{"formula": "orthorhombic O7Sb2Sr2", "sg": "Imma", "xc": "r2SCAN", "convex hull distance ΔE_hull [meV per atom]": 0.0, "cohesive energy [eV atom⁻¹]": 4.93, "ρ_calc [g/cm^3]": 5.87, "E_form (SOC) [eV atom⁻¹]": -2.327}
{"formula": "orthorhombic NbO6RbU", "sg": "Imma", "xc": "r2SCAN", "convex hull distance ΔE_hull [meV per atom]": 31, "cohesive energy [eV atom⁻¹]": 6.27, "ρ_calc [g/cm^3]": 5.44, "E_form (SOC) [eV atom⁻¹]": -3.000}
{"formula": "monoclinic Br8InNa2U", "sg": "P2/m", "xc": "r2SCAN+U", "convex hull distance ΔE_hull [meV per atom]": 49, "ρ_calc [g/cm^3]": 4.39}
{"formula": "La4SiSb", "sg": "C2/c", "xc": "r2SCAN", "convex hull distance ΔE_hull [meV per atom]": 93, "cohesive energy [eV atom⁻¹]": 4.58, "ρ_calc [g/cm^3]": 6.20, "E_form (SOC) [eV atom⁻¹]": -0.760}
{"formula": "InGaThBr6", "sg": "P-31c", "xc": "r2SCAN+rVV10", "convex hull distance ΔE_hull [meV per atom]": 84, "cohesive energy [eV atom⁻¹]": 3.65, "ρ_calc [g/cm^3]": 4.42, "E_form (SOC) [eV atom⁻¹]": -1.323}
{"formula": "monoclinic Ac2HoRb3Te6", "sg": "C2/m", "xc": "r2SCAN+rVV10", "remark": "4f levels left out", "convex hull distance ΔE_hull [meV per atom]": 13, "ρ_calc [g/cm^3]": 5.57}
{"formula": "monoclinic NpO6TlW", "sg": "Cm", "xc": "r2SCAN+U", "convex hull distance ΔE_hull [meV per atom]": 67, "ρ_calc [g/cm^3]": 7.47}
{"formula": "triclinic BaCl8HgSn2", "sg": "P-1", "xc": "r2SCAN+rVV10", "convex hull distance ΔE_hull [meV per atom]": 81, "cohesive energy [eV atom⁻¹]": 3.22, "ρ_calc [g/cm^3]": 4.08, "E_form (SOC) [eV atom⁻¹]": -1.510}